First-principles data

1. BaN [Cmmm, no. 65]: r2SCAN+rVV10 average Bader volume of Ba 36.2 Å3, average Bader volume of N 15.4 Å3
2. Sc3RuIr2 [P-3m1, no. 164]: r²SCAN average Bader volume of Sc 9.6 Å3, average Bader volume of Ru 21.2 Å3, average Bader volume of Ir 24.3 Å3
3. K2PtH2F8 [P2_1/c, no. 14]: r²SCAN average Bader volume of K 19.2 Å3, average Bader volume of Pt 12.2 Å3, average Bader volume of H 1.1 Å3, average Bader volume of F 16.1 Å3
4. Hf2Ru5B4 [Pbam, no. 55]: r²SCAN average Bader volume of Hf 11.9 Å3, average Bader volume of Ru 14.9 Å3, average Bader volume of B 7.9 Å3
5. LaNi2Al10 [Cmcm, no. 63]: r²SCAN average Bader volume of La 21.3 Å3, average Bader volume of Ni 21.0 Å3, average Bader volume of Al 14.5 Å3
6. CuNi2Se3 [P21/m]: r2SCAN+rVV10 average Bader volume of Cu 11.9 Å3, average Bader volume of Ni 11.0 Å3, average Bader volume of Se 24.2 Å3
7. AuZnAl4 [P4/mmm, no. 123]: r²SCAN average Bader volume of Au 38.7 Å3, average Bader volume of Zn 28.5 Å3, average Bader volume of Al 9.7 Å3
8. La2ZnP [Cmcm, no. 63]: r2SCAN+rVV10 average Bader volume of La 25.4 Å3, average Bader volume of Zn 28.5 Å3, average Bader volume of P 32.8 Å3
9. Ca3CuAg [P2_1/m, no. 11]: r²SCAN average Bader volume of Ca 17.9 Å3, average Bader volume of Cu 32.0 Å3, average Bader volume of Ag 53.7 Å3
10. SrMg2Ga6 [Immm, no. 71]: r²SCAN average Bader volume of Sr 19.9 Å3, average Bader volume of Mg 6.6 Å3, average Bader volume of Ga 25.8 Å3
11. GaSn4Sb5 [R3m, no. 160]: r2SCAN+rVV10 average Bader volume of Ga 20.9 Å3, average Bader volume of Sn 35.5 Å3, average Bader volume of Sb 40.7 Å3
12. La6Bi3As2Se [C2/m, no. 12]: r2SCAN+rVV10 average Bader volume of La 24.2 Å3, average Bader volume of Bi 44.9 Å3, average Bader volume of As 37.2 Å3, average Bader volume of Se 35.6 Å3